Simulation summary

Task: estimate the DFT-r2SCAN result for ZrRh2 (Pnma).
Answer: real part of the relative permittivity at 633 nm 2.2 and imaginary part of the dielectric function at 633 nm 25

Task: estimate the DFT-r2SCAN result for Ba2Au4Sn3Sb (P-4m2).
Answer: real part of the relative permittivity at 633 nm -3.5 and imaginary part of the dielectric function at 633 nm 14

Task: estimate the DFT-r2SCAN result for V5CrFe2 (I4/mmm).
Answer: real part of the relative permittivity at 633 nm 7.8 and imaginary part of the dielectric function at 633 nm 28

Q: What does DFT-r2SCAN give for Ti4Ir5Al (P4/mmm)?
A: The real part of the relative permittivity at 633 nm is 12 and the imaginary part of the dielectric function at 633 nm is 15.

Q: What does DFT-r2SCAN give for Sc3Pt3Zn2 (P63/mcm)?
A: The real part of the relative permittivity at 633 nm is -6.8 and the imaginary part of the dielectric function at 633 nm is 15.

Q: What does DFT-r2SCAN give for Pd3Pt3Al2 (Pmmm)?
A: The real part of the relative permittivity at 633 nm is 1.0 and the imaginary part of the dielectric function at 633 nm is 36.

Task: estimate the DFT-r2SCAN result for full-Heusler Co2CrGa.
Answer: real part of the relative permittivity at 633 nm 21 and imaginary part of the dielectric function at 633 nm 24

Task: estimate the DFT-r2SCAN result for SrIrGa4 (Cmcm).
Answer: real part of the relative permittivity at 633 nm -9.6 and imaginary part of the dielectric function at 633 nm 20

Task: estimate the DFT-r2SCAN result for MoPt (Pmma).
Answer: real part of the relative permittivity at 633 nm 8.4 and imaginary part of the dielectric function at 633 nm 30

Q: What does DFT-r2SCAN give for Y5As4P (I4/m)?
A: The real part of the relative permittivity at 633 nm is 8.2 and the imaginary part of the dielectric function at 633 nm is 10.

Task: estimate the DFT-r2SCAN result for CaAlGe (Pnma).
Answer: real part of the relative permittivity at 633 nm 3.6 and imaginary part of the dielectric function at 633 nm 17

Task: estimate the DFT-r2SCAN result for Zr3C2As (P63/mmc).
Answer: real part of the relative permittivity at 633 nm 6.0 and imaginary part of the dielectric function at 633 nm 29

Task: estimate the DFT-r2SCAN result for Chevrel-phase BiMo6Se8.
Answer: real part of the relative permittivity at 633 nm 15 and imaginary part of the dielectric function at 633 nm 9.7

Q: What does DFT-r2SCAN give for YSc2Ni (Immm)?
A: The real part of the relative permittivity at 633 nm is -0.74 and the imaginary part of the dielectric function at 633 nm is 13.

Q: What does DFT-r2SCAN give for MnRuZn2 (I4/mmm)?
A: The real part of the relative permittivity at 633 nm is 8.3 and the imaginary part of the dielectric function at 633 nm is 20.

Task: estimate the DFT-r2SCAN result for RuRhPd2 (R3m).
Answer: real part of the relative permittivity at 633 nm -19 and imaginary part of the dielectric function at 633 nm 34

Task: estimate the DFT-r2SCAN result for Y6P2NS3 (C2/m).
Answer: real part of the relative permittivity at 633 nm 0.11 and imaginary part of the dielectric function at 633 nm 1.8

Q: What does r2SCAN+rVV10 give for CaInBi (Pnma)?
A: The real part of the relative permittivity at 633 nm is 4.2 and the imaginary part of the dielectric function at 633 nm is 24.

Q: What does DFT-r2SCAN give for Ta2MnFe3 (P63/mmc)?
A: The real part of the relative permittivity at 633 nm is -0.14 and the imaginary part of the dielectric function at 633 nm is 31.

Q: What does DFT-r2SCAN give for MnAu5 (P4/mmm)?
A: The real part of the relative permittivity at 633 nm is -12 and the imaginary part of the dielectric function at 633 nm is 6.4.

Q: What does DFT-r2SCAN give for Ca3AgIn3Sn2 (P-62m)?
A: The real part of the relative permittivity at 633 nm is -8.7 and the imaginary part of the dielectric function at 633 nm is 30.

Task: estimate the DFT-r2SCAN result for TiTa2B2 (P4/mbm).
Answer: real part of the relative permittivity at 633 nm 7.5 and imaginary part of the dielectric function at 633 nm 22

Q: What does DFT-r2SCAN give for V4SiC3 (P63/mmc)?
A: The real part of the relative permittivity at 633 nm is 1.6 and the imaginary part of the dielectric function at 633 nm is 17.

Q: What does DFT-r2SCAN give for La2RhCuZn4 (Amm2)?
A: The real part of the relative permittivity at 633 nm is 0.72 and the imaginary part of the dielectric function at 633 nm is 20.